DFT results

At the DFT-r2SCAN level, Zr3Re4Os5 (P3m1, trigonal) shows a total spin moment of 0.00 μB per formula unit.

At the DFT-r2SCAN level, GdAgAu (I4mm, tetragonal) shows a total spin moment of 0.00 μB per formula unit.

At the r2SCAN+rVV10 level, Ta7Mo2Sn (P4/nmm, tetragonal) shows a total spin moment of 0.00 μB per formula unit.

According to vdW-DF2, Sc4CoCu3 (P4/mmm, tetragonal) has a total spin moment of 0.44 μB per formula unit.

According to DFT-HSE06, La12Sc8Al11BO48 (I-4, tetragonal) has a total spin moment of 0.00 μB per formula unit.

According to DFT-r2SCAN, Ni14GaP (P4/mmm, tetragonal) has a total spin moment of 7.95 μB per formula unit.

At the DFT-PBEsol level, YPd2Ga (P6_3/mmc, hexagonal) shows a total spin moment of 0.00 μB per formula unit.

According to DFT-PBEsol, Cd2(CN2)F2 (P2/m) has a total spin moment of 0.00 μB per formula unit.

According to DFT-r2SCAN, PtSnTe (Pbca) has a total spin moment of 0.00 μB per formula unit.

At the vdW-DF-cx level, CsHI2Cl2 (C2/m, monoclinic) shows a total spin moment of 0.00 μB per formula unit.

At the r2SCAN+rVV10 level, SrLa3Te4 (Cmmm, orthorhombic) shows a total spin moment of 0.00 μB per formula unit.

At the DFT-r2SCAN level, Mn3Os (Cmcm) shows a total spin moment of 3.6 μB per formula unit.

At the DFT-r2SCAN level, MgMn3S4 (P-4m2, tetragonal) shows a total spin moment of 0.00 μB per formula unit.

According to DFT-r2SCAN, MnIr5 (P2/m, monoclinic) has a total spin moment of 0.00 μB per formula unit.

At the r2SCAN+U+rVV10 level, CoTiI6 (C2/m, monoclinic) shows a total spin moment of 0.00 μB per formula unit.

According to DFT (LDA), Fe3CuO (Pm-3m, cubic) (remark: another spin order may be lower) has a total spin moment of 6.35 μB per formula unit.

According to DFT-PBE, calcium metatantalate (CaTa2O6) (C2/c, monoclinic) has a total spin moment of 0.00 μB per formula unit.

At the DFT-r2SCAN level, Y12RuGe8Si3 (Amm2) shows a total spin moment of 0.00 μB per formula unit.

At the LAK level, CrIr3 (Pm-3m, cubic) shows a total spin moment of 1.29 μB per formula unit.

At the PBE+U level, Ca2NiAlO5 (Ima2) shows a total spin moment of 1.00 μB per formula unit.

At the DFT-r2SCAN level, Na2Nb2O5F2 (I41md) shows a total spin moment of 0.00 μB per formula unit.

At the DFT-r2SCAN level, MoCr2Si (Ama2, orthorhombic) shows a total spin moment of 0.00 μB per formula unit.

At the HSE06+D3 level, Ni2Mo3O8 (P63mc) (remark: D3 may have made this false; in its own antiferromagnetic order) shows a total spin moment of 0.00 μB per formula unit.

According to DFT-r2SCAN, Ti63Al (Fmm2, orthorhombic) has a total spin moment of 0.00 μB per formula unit.

According to DFT-PBE, FeAg (P4/mmm, tetragonal) has a total spin moment of 2.89 μB per formula unit.

According to r2SCAN+rVV10, vanadyl hydroxide (VO(OH)2) (Pmc2_1, orthorhombic) has a total spin moment of 0.00 μB per formula unit.

According to DFT-r2SCAN, Ca7PtSn16O32 (P1) has a total spin moment of 0.00 μB per formula unit.

According to DFT-r2SCAN, Sr2AgO2Cl (R-3m) has a total spin moment of 0.00 μB per formula unit.

At the DFT-r2SCAN level, SrRhBi (Pnma) shows a total spin moment of 0.00 μB per formula unit.

At the DFT-HSE06 level, VAl2 (I4/mmm, tetragonal) (remark: not the ground state) shows a total spin moment of 1.05 μB per formula unit.

At the DFT-r2SCAN level, Hf2As4O13 (P2_1, monoclinic) shows a total spin moment of 0.00 μB per formula unit.

According to DFT-r2SCAN, platinum monoboride (PtB) (P-3m1, trigonal) has a total spin moment of 0.00 μB per formula unit.